Crystal & Space group & Case & Functional & Remark & Surface energy [J/m^2] \\
\hline
tetragonal Cu2Pd5Ti & I4/mmm & (1 0 0) face, 7.9 Å film & PET-MAD-S 1.6 (machine-learned potential) & - & 1.9 \\
tetragonal Ga2TiZr2 & P4/mbm & (1 0 1) face, 11.6 Å film & DFT (r2SCAN) & - & 2.1 \\
NbON & Pbca & (011) surface & r2SCAN+rVV10 & - & 1.8 \\
YAl2Si2 & P-3m1 & (10-11) surface & DFT (r2SCAN) & - & 0.9 \\
Ti4GaAlN2 & P-6m2 & (11-20) surface, 7.4 Å film & r2SCAN+D3(BJ)-ATM+SOC & doubtful: it includes the strain energy of another functional's geometry & 2.6 \\
NaPrP2S6 & P21/c & (100) surface & DFT (r2SCAN) & - & 0.1 \\
orthorhombic ordered InP0.25As0.75 & Pmn2_1 & (1 0 0) face, 8.5 Å film & PET-MAD-S 1.6 (machine-learned potential) & - & 0.6 \\
double perovskite WMgSr2O6 & I4/m & (1 0 0) face & DFT (r2SCAN) & - & 1.2 \\
triclinic NbSbF10 & P-1 & (1 0 0) face & r2SCAN+rVV10 & - & 0.2 \\
hexagonal InPd3 & P6_3/mmc & (10-10) face, 9.8 Å film & HSE12 & doubtful: it includes the strain energy of another functional's geometry & 1.2 \\
monoclinic Mo3LiB8 & C2/m & (1 1 0) face & DFT (r2SCAN) & - & 1.9 \\
Pa3O & Immm & (001) surface & DFT (r2SCAN) & - & 1.7 \\
antifluorite Li2Te & - & (3 3 1) face & r2SCAN+rVV10 & - & 0.4 \\
Hf3Ta2Ge3 & P63/mcm & (10-10) surface & DFT-PBEsol & - & 2.3 \\
monoclinic C4S2F12 & P2_1/c & (1 1 -1) face & r2SCAN+rVV10 & - & 0.1 \\
cubic IrNiP6 & Pn-3 & (1 1 0) face & DFT (r2SCAN) & - & 1.3 \\
BaCuP2O7 & P-1 & (010) surface, ending in 2 O over Cu & DFT (r2SCAN) & - & 0.2 \\
orthorhombic NiNb2 & Fmmm & (0 1 1) face, no spin & DFT (r2SCAN) & - & 2.6 \\
orthorhombic Nb3Ti2Hf & Cmmm & (0 1 0) face & DFT-PBEsol & - & 2.1 \\
monoclinic Pt3RhSb4 & P2/m & (0 1 3) face & DFT (r2SCAN) & - & 0.8 \\
Pt2Er Laves phase & - & (2 1 0) face & DFT (r2SCAN) & - & 1.6 \\
CaNi3Zn2 & Cmmm & (131) surface, no spin & DFT (r2SCAN) & - & 1.5 \\
orthorhombic Rh5Ac7 & Cmcm & (0 2 1) face & DFT (r2SCAN) & - & 0.6 \\
tetragonal HfScN2 & P4/mmm & (1 1 0) face, 4.5 Å film & hybrid DFT (HSE06) & doubtful: it includes the strain energy of another functional's geometry & 1.6 \\